Computed values

NaTaO5Te (C2/m) by r²SCAN => volume 15.5 Å^3/atom
cubic SrTiO3 (Pm-3m) by rev-vdW-DF2 => net magnetic moment μ 0.00 Bohr magnetons per atom
TbLiTe2 (I41/amd) by PBEsol, harmonic => PBEsol highest phonon frequency ω_max 221 cm⁻¹, largest imaginary phonon frequency from PBEsol (shown as negative, 0 if none) 0 cm⁻¹, lowest zone-centre optic phonon wavenumber calculated with PBEsol (negative when imaginary) 44 cm⁻¹, average Te vibrational frequency (PBEsol) 92 cm⁻¹, one-dimensional root mean square displacement of tellurium atoms at 298 K (PBEsol) 0.118 Å, one-dimensional root mean square displacement of tellurium atoms at 0 K (PBEsol) 0.0426 Å
WHfN2 (P-6m2) by PET-OMAD-S (machine-learned potential) => bulk modulus B 292 GPa
MgGeN2 (magnesium germanium nitride) (R3m), -1.2% biaxial strain in the (0001) plane by GGA-PBEsol => strain perpendicular to the (0001) plane 0.474 %
Be3N2 (beryllium nitride) (Pn-3m) by r²SCAN => net magnetic moment μ 0.00 Bohr magnetons per atom
AlLi4H3O2 (P-3m1) by r²SCAN+D4 => formation enthalpy -1.46 eV atom⁻¹
Os2CeSi2 (I4/mmm) by r²SCAN => formation enthalpy -0.78 eV atom⁻¹
Bi2TlCsS4 (R-3m) by r²SCAN+rVV10 => formation enthalpy -0.72 eV atom⁻¹
AlSb (F-43m), +3% uniaxial strain along [001] by GGA-PBEsol => lowest zone-centre optic mode frequency (negative when imaginary) 305.7 cm⁻¹
CdLi2SiS4 (Pmn21) by r²SCAN => calculated density 2.84 g/cm^3, energy above the lowest-energy combination of other phases -31 meV/atom, cohesive energy 3.73 eV atom⁻¹ [experimental value: density 2.88 g/cm³ (orthorhombic, X-ray density)]
WSiC2 (R3m) by GGA-PBEsol => lowest zone-centre optic mode frequency (negative when imaginary) 133.3 cm⁻¹
Be2Rh (I4/mmm) by anisotropic Eliashberg theory in PBEsol => superconducting transition temperature from anisotropic Eliashberg theory 0.3 K [experimental value: Be2Rh (phase not stated): superconducting temperature 1.37 K]
HgK2O2 (I4/mmm) by HSE => theoretical band gap 3.37 eV
RuW2 (P-3m1) by PET-OMat-S (machine-learned potential) => lowest zone-centre optic mode frequency (negative when imaginary) 88.04 cm⁻¹
TaAlPb2O6 (Fm-3m) by r²SCAN => net magnetic moment μ 0.00 Bohr magnetons per atom
KClO2 (potassium chlorite) (Cmcm) by r²SCAN => net magnetic moment μ 0.00 Bohr magnetons per atom
BaCuSe2O6 (C2/c) by r²SCAN => calculated density 4.54 g/cm^3, energy above the lowest-energy combination of other phases -13 meV/atom, cohesive energy 4.24 eV atom⁻¹
NaSbS2 (sodium antimony disulfide) (Pnma) by GGA-PBE => calculated density 3.36 g/cm^3, energy above the lowest-energy combination of other phases 39 meV/atom, cohesive energy 3.13 eV atom⁻¹ [experimental value: NaSbS2 (β, NaCl type, high-temperature modification, Fm-3m): density 3.6 g/cm³ (X-ray density)]
SiTi3N2 (Amm2) by r²SCAN => volume 13.6 Å^3/atom
Ni5InP (P4/mmm) by linear response in PBEsol => EPC constant λ 0.09
TaLuSr2O6 (I4/m) by r²SCAN => volume 13.8 Å^3/atom
HfLiKSe3 (Cmcm) by r²SCAN => volume 24.5 Å^3/atom
LuY(BO3)2 (P21/c) by GGA-PBE => volume 12.1 Å^3/atom